We ran r2SCAN+rVV10 on I-42m Cu2ZnSiTe4(001) on R-3m RbErO2(0001) and found that its work of separation is 0.251 J m-2, its minimum distance across the interface d$_{min}$ is 3.79 Å and its interface dipole potential step ΔV is 2.21 eV.

We ran r2SCAN+rVV10 on CuZn(110) on Ti$_2$N(101) and found that its work of separation is 2.77 J m-2, its min(W$_{sep}$, 2γ_metal) is 2.77 J m-2, its wetting angle θ is 44 deg and its equilibrium interfacial distance d$_0$ is 1.88 Å.

When Ag(001) on Zr-terminated SrZrO$_3$(010) is calculated with r2SCAN+rVV10 (remark: this method failed a lab check: a work of adhesion's change between two substrates), the work of separation is 0.970 J m-2, the min(W$_{sep}$, 2γ_metal) is 0.965 J m-2 and the wetting angle θ is 105 deg.

When CuGaSe$_2$(101) with an InP(110) overlayer is calculated with r2SCAN+rVV10, the work of separation is 0.645 J m-2, the minimum distance across the interface d$_{min}$ is 2.29 Å and the interface dipole potential step ΔV is -0.313 eV.

We ran r2SCAN+rVV10 on CaCN$_2$(01$\bar{1}$2) with a W$_2$C(010) overlayer (remark: this method failed a lab check: work of separation) and found that its work of separation is 1.41 J m-2.

When SiSe$_2$(100) with a ferroelectric orthorhombic HfO$_2$(210) overlayer is calculated with r2SCAN+rVV10, the work of separation is 0.272 J m-2, the minimum distance across the interface d$_{min}$ is 2.79 Å and the interface dipole potential step ΔV is 0.299 eV.

We ran r2SCAN+rVV10 on RbO(011) with an AgYTe$_2$(100) overlayer and found that its work of separation is 0.28 J m-2, its minimum distance across the interface d$_{min}$ is 3.68 Å and its interface dipole potential step ΔV is 2.73 eV.

We ran r2SCAN+rVV10 on cubic CdSe(110) with a Ta$_2$Se(001) overlayer (remark: this method failed a lab check: work of separation) and found that its work of separation is 0.289 J m-2.

When Ti$_5$Si$_3$(0001) with a Re(0001) overlayer is calculated with r2SCAN+rVV10, the work of separation is 5.05 J m-2, the minimum distance across the interface d$_{min}$ is 2.51 Å and the Φ(Re) − Φ(Ti$_5$Si$_3$) is 0.522 eV.

When HfSiO$_4$(100) with a TbPO$_4$(100) overlayer is calculated with r2SCAN+rVV10, the work of separation is 2.23 J m-2, the minimum distance across the interface d$_{min}$ is 2.20 Å and the interface dipole potential step ΔV is -0.46 eV.

When AlGaN$_2$(010) [wurtzite (10-10)] with a fcc Co(100) overlayer is calculated with r2SCAN+rVV10 (remark: this method failed a lab check: work of separation), the work of separation is 2.43 J m-2.

When Na(110) on TaN-ended Ta2N(10−11) (ε-Fe2N structure) is calculated with r2SCAN+rVV10, the work of separation is 1.16 J m-2, the min(W$_{sep}$, 2γ_metal) is 0.526 J m-2, the wetting angle θ is 0 deg and the equilibrium interfacial distance d$_0$ is 2.12 Å.

We ran r2SCAN+rVV10 on Fm-3m Cu(110) on I-4 InPS4(100) (remark: this method failed a lab check: work of separation) and found that its work of separation is 1.28 J m-2.

We ran r2SCAN+rVV10 on Ag(111) on CaWO$_4$(001) (remark: this method failed a lab check: a work of adhesion's change between two substrates) and found that its work of separation is 0.49 J m-2, its min(W$_{sep}$, 2γ_metal) is 0.49 J m-2 and its wetting angle θ is 127 deg.

When CuAlTe$_2$(001) with a CuMnAs(001) overlayer is calculated with r2SCAN+rVV10 (remark: this method failed a lab check: work of separation), the work of separation is 1.94 J m-2.

When CoSi$_2$(110) with a LaCuO$_3$(10$\bar{1}$4) overlayer, coincidence cell 2 is calculated with r2SCAN+rVV10, the work of separation is 3.86 J m-2, the minimum distance across the interface d$_{min}$ is 1.75 Å and the Φ(LaCuO$_3$) − Φ(CoSi$_2$) is 1.19 eV.

When C2/m CuAl(001) on R-3m RbLaO2(0001) is calculated with r2SCAN+rVV10 (remark: this method failed a lab check: work of separation), the work of separation is 0.363 J m-2.

When Zr(0001) on Sr-terminated SrZrO$_3$(010) is calculated with r2SCAN+rVV10 (remark: this method failed a lab check: a work of adhesion's change between two substrates), the work of separation is 1.57 J m-2, the min(W$_{sep}$, 2γ_metal) is 1.57 J m-2 and the wetting angle θ is 101 deg.

We ran r2SCAN+rVV10 on a cubic Tl2PtCl6(110)/calcium ferrite-type SrIn2O4(001) stack and found that its work of separation is 0.72 J m-2, its minimum distance across the interface d$_{min}$ is 2.67 Å and its interface dipole potential step ΔV is 0.46 eV.

When SiS$_2$(100) with an ε-GaSe(0001) overlayer is calculated with r2SCAN+rVV10, the work of separation is 0.12 J m-2, the minimum distance across the interface d$_{min}$ is 3.60 Å and the interface dipole potential step ΔV is 0.06 eV.

We ran r2SCAN+rVV10 on ScS(100) with a CoSi$_2$(110) overlayer and found that its work of separation is 1.79 J m-2, its minimum distance across the interface d$_{min}$ is 2.61 Å and its Φ(CoSi$_2$) − Φ(ScS) is 2.12 eV.

When FeAs$_2$(101) with an Au(100) overlayer, coincidence cell 2 is calculated with r2SCAN+rVV10 (remark: this method failed a lab check: work of separation), the work of separation is 2.22 J m-2.

We ran r2SCAN+rVV10 on As$_2$Te$_3$(001) with a Sb$_2$Te$_2$Se(0001) overlayer and found that its work of separation is 0.30 J m-2, its minimum distance across the interface d$_{min}$ is 3.40 Å and its interface dipole potential step ΔV is -0.18 eV.

When SrAg$_5$(0001) with a hexagonal YSi$_2$(10$\bar{1}$0) overlayer is calculated with r2SCAN+rVV10, the work of separation is 2.03 J m-2, the minimum distance across the interface d$_{min}$ is 2.47 Å and the Φ(YSi$_2$) − Φ(SrAg$_5$) is 0.50 eV.